Simulation summary

Crystal  Symmetry  Method  Remark  Result
Hg<sub>4</sub>PrZn<sub>2</sub>  I4/mmm  r2SCAN  4f moments left out  total magnetic moment 0.00 μB per formula unit
AuMgO<sub>3</sub>Sc  R3m  HSEsol  -  net magnetic moment 0.00 μB/formula unit
Au<sub>2</sub>NaO<sub>12</sub>V<sub>6</sub>  P-3  PBE+U  another spin order may be lower  total spin moment per formula unit 9.01 μB
B<sub>2</sub>Mo<sub>2</sub>O<sub>9</sub>  Pm  r2SCAN  -  total magnetic moment 0.00 μB per formula unit
MnRh  Pm-3m  r2SCAN+rVV10  other calculations of this phase find no net moment  total magnetic moment 4.11 μB per formula unit
F<sub>5</sub>LuZn  I-4  r2SCAN  -  net magnetic moment 0.00 μB/formula unit
C<sub>2</sub>CuN<sub>2</sub>O<sub>2</sub>  P-1  r2SCAN+D4  not the ground state  magnetic moment per formula unit 1.00 μB
K<sub>2</sub>LaO<sub>6</sub>Pu  Fm-3m  r2SCAN+U  -  total spin moment 0.00 μB per formula unit
CuCdI3  P-3m1  optB86b-vdW  -  net magnetisation 0.00 μB per formula unit
triiron silicide  P6<sub>3</sub>/mmc  HSE06  -  net magnetic moment 7.68 μB per formula unit
CuFeInTi  F-43m  OFR2  not the ground state  total magnetic moment 1.44 μB per formula unit
lithium iron(III) oxide  P2/c  r2SCANh  -  net moment 0.00 μB/formula unit
MgGa2SnN4  Pmn21  r2SCAN  -  total magnetic moment 0.00 μB/formula unit
L12 In<sub>3</sub>U  -  PBEsol  -  magnetic moment 0.00 μB/formula unit
neptunium antimonide  Fm-3m  HSE03  -  total magnetic moment 3.87 μB per formula unit
Co<sub>4</sub>GeNi  P-6m2  PBEsol  another spin order may be lower  net moment per formula unit 5.21 μB
S<sub>4</sub>TiV  P-3m1  r2SCAN+rVV10  another spin order may be lower  total magnetic moment 0.96 μB/formula unit
CsCuNaSb  Pbcm  r2SCAN  -  magnetic moment per formula unit 0.00 μB
K<sub>2</sub>Pb<sub>2</sub>Se<sub>2</sub>Te  C2/c  PBEsol  -  magnetic moment 0.00 μB per formula unit
BiCaBa₂P  P6̄m2, #187  r2SCAN  -  total spin moment 0.00 μB per formula unit
IrLaNY<sub>2</sub>  Cmcm  r2SCAN  -  magnetic moment 0.00 μB/formula unit
BrNZn<sub>2</sub>  Ima2  HSE06  -  net magnetisation 0.00 μB per formula unit
GeNi<sub>4</sub>Pr  Cmmm  PBE  4f moments left out  total spin moment 0.00 μB/formula unit
Ir<sub>3</sub>La  R-3m  r2SCAN  -  M<sub>tot</sub> per f.u. 0.00 Bohr magnetons